Computed values

Compound, Space group, Functional, Result
Zr3S2Se4, "P-3m1, no. 164", HSE06+D3(BJ), unit cell volume (Z = 1) 206.4 Å³
Sc2InN3, "Pmmm, no. 47", r²SCAN, unit cell volume (Z = 2) 142.8 Å³
MgTaRh2, "I4/mmm, no. 139", r²SCAN, unit cell volume (8 atoms) 121.6 Å³; volume per atom 15.20 Å³
Ag3NiNbO5, "C2/m, no. 12", r2SCAN+U, unit cell volume (40 atoms) 499.6 Å³
Ba2PtZn2, C2/m, r²SCAN, unit cell volume (20 atoms) 597.6 Å³
Sc4Ge2N, "I4/mmm, no. 139", PET-MAD-S 1.6 (machine-learned potential), unit cell volume 254.2 Å³; number of formula units Z 2; volume per atom 18.16 Å³
Al3SbAs2, "I-4m2, no. 119", PBEsol+D3, unit cell volume (Z = 2) 299.4 Å³
PuNbO4, C2/c, r²SCAN, unit cell volume 315.4 Å³; number of atoms in the cell 24; volume per atom 13.14 Å³
Co2Cr3O8, "P6_3mc, no. 186", PBE+U, unit cell volume 268.3 Å³; number of formula units Z 2
Cd2ZnSeTe2, Cmc21, HISS, unit cell volume (Z = 4) 727.4 Å³; volume per atom 30.31 Å³
Y2ScZr3N6, "C2/m, no. 12", r²SCAN, unit cell volume (Z = 2) 304.8 Å³
FeRuPd2, I4/mmm, r²SCAN, unit cell volume (8 atoms) 114.3 Å³; volume per atom 14.29 Å³
Ta3W2Mo, "P4/mmm, no. 123", SG4, unit cell volume 99.12 Å³; number of formula units Z 1
BaV2O5(SeO3), Pnma, BLYP, unit cell volume 756.5 Å³; number of formula units Z 4; volume per atom 15.76 Å³
Sr2ScSbO6, "I4/m, no. 87", r²SCAN, unit cell volume (Z = 2) 260.6 Å³; volume per atom 13.03 Å³
SrNiSn3, "Fmm2, no. 42", GGA-PBEsol, unit cell volume (20 atoms) 479.0 Å³
Fe2PtNi5, "Pbam, no. 55", MACE-MPA-0 (machine-learned potential), unit cell volume 189.6 Å³; number of formula units Z 2
ZrSn2S4Se2, "Cm, no. 8", HSE06+D3, unit cell volume (Z = 2) 445.4 Å³
magnesium telluride, "F-43m, no. 216", PET-MAD-S 1.6 (machine-learned potential), unit cell volume 269.8 Å³; number of atoms in the cell 8
barium copper sulfide fluoride, "P4/nmm, no. 129", r2SCAN+D3(BJ), unit cell volume (Z = 2) 150.0 Å³
Ga5Al3N7As, "P3m1, no. 156", rVV10, unit cell volume (16 atoms) 210.9 Å³
elpasolite Cs2NaYF6, Fm-3m, RPBE, unit cell volume (Z = 4) 835.2 Å³
La2MgSnC, P4/mmm, r²SCAN, unit cell volume 125.7 Å³; number of formula units Z 1; volume per atom 25.14 Å³
WMoCV, "P3m1, no. 156", DFT-LDA, unit cell volume (Z = 1) 49.96 Å³